Simulation summary

At the r2SCAN meta-GGA level, tetragonal PoGa2Te4 [#87] shows a mass per unit volume of 6.066 g/cm^3, a nearest-neighbor distance averaged over all atoms of 2.716 angstrom, a cell parameter a of 8.246 angstrom, a lattice constant c of 6.915 angstrom and a ⟨d⟩ from the Te site to its 2 NNs of 2.651 angstrom.

At the r2SCAN meta-GGA level, orthorhombic ScPdGa [#62] shows an interband part of Im ε(ω) at a photon energy of 3 eV of 10 and an interband part of Im ε(ω) at a photon energy of 5 eV of 8.9.

At the PBEsol+DMFT at 600 K with a fixed double counting level, tetragonal Li2SrNiCuN2 [#119] (double counting: fixed, bands: pbesol, kelvin: 600) shows a smaller of the magnetic-ion shares of the valence and conduction band edge states in DMFT, taken as 0 when no gap exists or a wide band sets it of 0.00 %.

At the r2SCAN meta-GGA level, monoclinic Mn2P3 [#12] shows a Drude plasma energy ħΩ_p of 1.03 eV, a v_F,rms of 1.65 ×10⁵ m/s, an interconnect figure of merit ρλ of 86.4 ×10⁻¹⁶ Ω m², a smallest intraband plasma frequency of 0.89 eV, a ħω_p (max) of 1.15 eV and a ρλ along the most favorable axis of 69.2 ×10⁻¹⁶ Ω m².